[r²SCAN] amorphous Zr–Nb–B (53 at.% Zr, 22 at.% Nb and 25 at.% B) (remark: a learned potential made the glass): harmonic phonon specific heat at 500 K = 0.331 J/(g K), harmonic phonon specific heat at 600 K = 0.336 J/(g K)